DFT results

With DFT-PBEsol, we obtain for BaSr5S2Se4 (C2/m, No. 12) a hole conductivity effective mass (directional harmonic mean) of 0.502 mₑ, an arithmetic mean of the Voigt and Reuss shear moduli of 29.17 GPa, an E_VRH of 72.40 GPa, an ω_max(Γ) of the simulation cell of 199.5 cm⁻¹, an enthalpy of mixing ΔH_mix from the Immm end members Ba3SSe2 and Sr3SSe2 of 8.085 meV atom⁻¹ and an isotropic Poisson ratio (VRH) of 0.241. Calculations on MgCdHgSe3 (P-4m2, No. 115) with DFT-r2SCAN yield a hole conductivity effective mass (directional harmonic mean) of 0.290 mₑ. With DFT-HSE06, we obtain for RbAlP (C2/m, No. 12) a hole conductivity effective mass (directional harmonic mean) of 0.477 mₑ. Calculations on K2TiBr6 (I4/m) with DFT-PBEsol (remark: doubtful) yield a hole conductivity effective mass (directional harmonic mean) of 1.447 mₑ. Calculations on Ti2CN4 (P-3m1) with DFT-r2SCAN yield a hole conductivity effective mass (directional harmonic mean) of 1.547 mₑ. With r2SCAN+D3(BJ)-ATM, we obtain for Sb4O2S2TeSe (Cm, No. 8) (remark: doubtful) a hole conductivity effective mass (directional harmonic mean) of 0.524 mₑ. Calculations on BSiSbN4 (R3) with DFT-r2SCAN yield a hole conductivity effective mass (directional harmonic mean) of 1.547 mₑ. With OFR2, we obtain for CaHfPb2O6 (F-43m) (remark: doubtful) a hole conductivity effective mass (directional harmonic mean) of 1.484 mₑ. With r2SCAN+D3(BJ), we obtain for CaPS3 (R-3, No. 148) a hole conductivity effective mass (directional harmonic mean) of 1.465 mₑ. Calculations on LiZn2GaS4 (I-42m) with DFT-PBEsol yield a hole conductivity effective mass (directional harmonic mean) of 0.518 mₑ, an arithmetic mean of the Voigt and Reuss shear moduli of 28.04 GPa, an E_VRH of 73.23 GPa, an elastic modulus C11 of 85.37 GPa and an elastic modulus C12 of 48.90 GPa. With DFT-PBEsol, we obtain for K3In2Br5 (I4/mmm) a hole conductivity effective mass (directional harmonic mean) of 0.377 mₑ, an arithmetic mean of the Voigt and Reuss shear moduli of 7.36 GPa, an E_VRH of 19.38 GPa, an elastic modulus C11 of 27.42 GPa and an elastic modulus C12 of 19.33 GPa. With SOGGA, we obtain for LiC2N3 (Cmcm) (remark: doubtful) a hole conductivity effective mass (directional harmonic mean) of 2.494 mₑ. Calculations on Ca2ScTaO6 (P4/mmm, No. 123) with DFT-r2SCAN (remark: doubtful) yield a hole conductivity effective mass (directional harmonic mean) of 1.385 mₑ. With r2SCAN+D3(BJ), we obtain for Kr (krypton) (Fm-3m, No. 225) (at 2 GPa) (remark: doubtful) a hole conductivity effective mass (directional harmonic mean) of 1.341 mₑ. Calculations on HfSeH2 (I4mm, No. 107) with TASK yield a hole conductivity effective mass (directional harmonic mean) of 0.249 mₑ. Calculations on HgAlGaSe2 (C2/m, No. 12) with DFT-r2SCAN yield a hole conductivity effective mass (directional harmonic mean) of 0.522 mₑ, an arithmetic mean of the Voigt and Reuss shear moduli of 10.48 GPa, an E_VRH of 26.69 GPa, an ω_max(Γ) of the simulation cell of 398.7 cm⁻¹, an enthalpy of mixing ΔH_mix from the C2/m end members HgGa2Se2 and HgAl2Se2 of -16.78 meV atom⁻¹ and an isotropic Poisson ratio (VRH) of 0.273. With vdW-DF-cx, we obtain for MgLu2SiSe6 (R-3, No. 148) a hole conductivity effective mass (directional harmonic mean) of 0.198 mₑ. Calculations on B4NPAs2 (P-4m2, No. 115) with TASK yield a hole conductivity effective mass (directional harmonic mean) of 0.242 mₑ. Calculations on C16H6S6 (C2/c) (at 1 GPa) with r2SCAN+D3(BJ) yield a hole conductivity effective mass (directional harmonic mean) of 1.117 mₑ. With DFT (LDA), we obtain for C7H8Cl2O4 (C2) (at 2 GPa) (remark: doubtful) a hole conductivity effective mass (directional harmonic mean) of 6.914 mₑ. Calculations on KBrI6 (C2/m, No. 12) with DFT-PBEsol yield a hole conductivity effective mass (directional harmonic mean) of 1.587 mₑ. Calculations on Mg3P2O8 (Cmce) (-1% biaxial strain in the (001) plane) with DFT-PBEsol (remark: doubtful) yield a hole conductivity effective mass (directional harmonic mean) of 2.485 mₑ. With DFT-r2SCAN, we obtain for GaAl3As2BiSb (Cm, No. 8) a hole conductivity effective mass (directional harmonic mean) of 0.141 mₑ, an ω_max(Γ) of the simulation cell of 352.6 cm⁻¹ and an enthalpy of mixing ΔH_mix from the Cm end members GaAl3As2Sb2 and GaAl3As2Bi2 of 2.258 meV atom⁻¹. Calculations on S8O (cyclooctasulfur monoxide) (Pca2_1, No. 29) (at 4 GPa) with r2SCAN+D3(BJ) (remark: doubtful) yield a hole conductivity effective mass (directional harmonic mean) of 1.356 mₑ. Calculations on K2NaSc3Se6 (Cm, No. 8) with r2SCAN+D3(BJ) (remark: doubtful) yield a hole conductivity effective mass (directional harmonic mean) of 0.467 mₑ. With DFT-r2SCAN, we obtain for AgZnAlTe3 (Cm) (remark: doubtful) a hole conductivity effective mass (directional harmonic mean) of 0.647 mₑ. Calculations on In2Ga2P3As (Pm, No. 6) with DFT-PBEsol (remark: doubtful: the gap is so narrow that the bands may be inverted) yield a hole conductivity effective mass (directional harmonic mean) of 0.095 mₑ. With rSCAN, we obtain for Cs4CdIn2Cl12 (R-3m, No. 166) (remark: doubtful) a hole conductivity effective mass (directional harmonic mean) of 1.819 mₑ. With rMS-RPBEl, we obtain for MgCdHgS3 (C222_1, No. 20) a hole conductivity effective mass (directional harmonic mean) of 0.442 mₑ and an E − E(Imm2 ordering) of 0.400 meV atom⁻¹. Calculations on BeMn2O3 (Imm2, No. 44) with r2SCAN+rVV10 (remark: not the ground state) yield a hole conductivity effective mass (directional harmonic mean) of 0.703 mₑ and a largest atomic spin magnetic moment of 4.182 Bohr magnetons. Calculations on SrCaSF2 (P4/mmm, No. 123) (2 + 2 superlattice) with DFT-r2SCAN yield a hole conductivity effective mass (directional harmonic mean) of 0.953 mₑ. Calculations on PbCdSnS3 (Imm2) with DFT-r2SCAN yield a hole conductivity effective mass (directional harmonic mean) of 0.238 mₑ.